First-principles data

According to DFT (PBEsol), CoPd2Ni (No. 25) has a volume of the unit cell of 50.63 Å³ and a number of formula units Z of 1. According to hybrid DFT (HSE06), Sc2GeTe (No. 194) has a volume of the unit cell (8 atoms) of 186.4 Å³. At the DFT (r2SCAN) level, HfPdPtAl (No. 216) shows a volume of the unit cell of 261.7 Å³ and a number of formula units Z of 4. According to AM05, In4Sn4Bi3Sb (No. 215) has a volume of the conventional unit cell of 389.6 Å³ and a number of formula units Z of 1. According to DFT (PBEsol), GeAs (P4/mmm) has a volume of the unit cell (2 atoms) of 38.67 Å³. At the DFT (r2SCAN) level, WRe4Al (No. 216) shows a volume of the unit cell of 377.9 Å³ and a number of atoms in the cell of 24. At the DFT (PBEsol) level, Ge5C3 (No. 8) shows a cell volume V (16 atoms) of 229.1 Å³ and a volume per atom of 14.32 Å³. At the DFT (r2SCAN) level, SnSiO4 (No. 82) shows a unit cell volume (12 atoms) of 214.5 Å³. At the r2SCAN+rVV10 level, InSiTe3 (No. 162) shows a conventional cell volume of 314.0 Å³, a number of formula units Z of 2 and a volume per atom of 31.40 Å³. At the r2SCANh level, CoFeO3 (No. 161) shows a unit-cell volume (hexagonal axes) of 275.7 Å³ and a number of atoms in the cell of 30. At the DFT (r2SCAN) level, Ag3SbTe3 (No. 161) shows a unit cell volume (hexagonal axes, 42 atoms) of 1233 Å³ and a volume per atom of 29.36 Å³. According to PET-OMAD-S+D3(BJ) (machine-learned potential), Bi4Te2Se (No. 166) has a conventional cell volume (hexagonal axes) of 639.8 Å³ and a number of atoms in the cell of 21. At the r2SCAN+SOC level, ScIn2Al2N5 (No. 8) shows a volume of the conventional unit cell of 261.3 Å³ and a number of atoms in the cell of 20. At the DFT (PBEsol) level, Cr5Sn (No. 65) shows a unit cell volume (12 atoms) of 150.7 Å³. At the PET-OMat-S (machine-learned potential) level, YNi2Pb (No. 194) shows a cell volume (Z = 2) of 146.9 Å³ and a volume per atom of 18.36 Å³. According to PET-MAD-S 1.6 (machine-learned potential), K3AuI2 (No. 139) has a conventional cell volume of 503.7 Å³, a number of formula units Z of 2 and a volume per atom of 41.97 Å³. According to DFT (r2SCAN), Pu2H4Se (No. 166) has a cell volume V (hexagonal axes, Z = 3) of 283.1 Å³ and a volume per atom of 13.48 Å³. According to DFT (r2SCAN), K3LiPtO4 (No. 15) has a unit cell volume of 582.1 Å³ and a number of formula units Z of 4. According to r2SCAN+rVV10, CsHg2Br5 (No. 140) has a cell volume V of 1179 Å³, a number of atoms in the cell of 32 and a volume per atom of 36.85 Å³. According to DFT (r2SCAN), HfNbMo (Imma) has a unit cell volume of 225.7 Å³, a number of formula units Z of 4 and a volume per atom of 18.81 Å³. According to TPSS, AgBC4P4 (No. 215) has a conventional cell volume (Z = 1) of 282.4 Å³. According to DFT (PBEsol), CoNbO4 (No. 65) has a volume of the conventional unit cell of 120.4 Å³ and a number of formula units Z of 2. At the DFT (PBE) level, In5AlP6 (P3m1) shows a cell volume V (Z = 1) of 305.2 Å³ and a volume per atom of 25.43 Å³. At the DFT (r2SCAN) level, KReCl6 (No. 148) shows a cell volume V (hexagonal axes, Z = 3) of 630.3 Å³.